Computed values

r2SCAN+rVV10 run on C₁₂H₈Ca₂O₆ (No. 14), (010) surface, H termination above HO₂ finished: calculated band gap at the surface = 2.67 eV
r2SCAN run on O₈SiSn₆ (No. 216), (100) surface, a half layer of Sn termination above 2 O finished: calculated band gap at the surface = 1.60 eV
r2SCAN run on orthorhombic inverse perovskite Ca₃GeO (No. 62), (100) surface, Ca termination above CaGeO (remark: The ionisation energy lies outside the usual range, so it may be wrong) finished: calculated band gap at the surface = 0.13 eV
r2SCAN run on InS (No. 58), (110) surface, S termination above S and In finished: calculated band gap at the surface = 1.69 eV